When amorphous Mg70Cu30 is calculated with r2SCAN (remark: a learned potential made the glass), the mass per unit volume is 3.24 g/cc.
We ran HSE06 on Cs4Bi2MnCl12 [R-3m] and found that its electronic dielectric constant is 3.18, its n is 1.78, its double refraction is 0.001, its reflectivity below the band gap is 0.079 and its electronic polarizability is 59.5 Å³ per formula unit.
When TbAgAs2 [Pnma] is calculated with r2SCAN, the mean Bader effective charge Q_B of Tb is 1.68 e, the mean Bader effective charge Q_B of Ag is 0.01 e and the mean Bader effective charge Q_B of As is -0.85 e.
When alpha-CoI2 [P-3m1] is calculated with r2SCAN+U+rVV10, the energy offset ΔE to the next same-spin valence band is 0.00 eV.
We ran r2SCAN+rVV10 on InGe6Te8 [R-3] and found that its principal EFG component V_zz at the In site is 0.01 ×10²¹ V/m², its principal EFG component V_zz at the Ge site is -3.94 ×10²¹ V/m², its EFG asymmetry (Ge) is 0.80, its magnitude of C_Q(Ge) is 18.7 MHz and its highest ν_NQR(Ge) is 2.94 MHz.
When PbCrPuO6 [P-31c] is calculated with r2SCAN+U, the magnetization M is 0.44 μB/atom.
We ran PBE0 on an Al substitutional on Hf next to a La substitutional on Hf in ordered Hf0.5Zr0.5O2 [Pc, No. 7] (ordered arrangement of the alloy atoms) (remark: the host may rearrange around Al_Hf–La_Hf(+1); the host may rearrange around La_Hf(+1)) and found that its E_b for Al_Hf^{×} + La_Hf^{•} → (Al_Hf–La_Hf)^{•} (isolated defects minus complex) is 1.45 eV.
We ran r2SCAN on AlNi4Mg3La16 [R3m, No. 160] and found that its magnitude of C_Q(Al) is 1.28 MHz and its highest ν_NQR(Al) is 0.385 MHz.
When Zn4PSe2I [I-42m, No. 121] is calculated with r2SCAN, the magnetization M is 0.00 μB/atom.
When Heusler FeCo2Ge is calculated with PET-OMat (a learned potential that was trained on PBE), at its own relaxed structure and not DFT's, the atomic volume is 11.8 Å³/atom.
We ran r2SCAN on BaZn3V2O10H2 [R-3m, No. 166] (remark: has imaginary modes) and found that its electronic dielectric constant is 3.79, its n is 1.95, its double refraction is 0.015, its reflectivity below the band gap is 0.103, its electronic polarizability is 24.6 Å³ per formula unit and its wavenumber of the highest-lying longitudinal polar phonon is 3123 cm⁻¹.
We ran r2SCAN with HSE06 band edges on a Ga-on-Ca antisite in Ga2CaS4 [Fddd, No. 70] (on the 8a site, fractional coordinates 0.12, 0.12, 0.12) and found that its (+1/0) CTL above the VBM is 1.37 eV, its (+1/0) CTL below the CBM is 2.58 eV, its (0/-1) CTL above the VBM is 1.56 eV and its (0/-1) CTL below the CBM is 2.39 eV.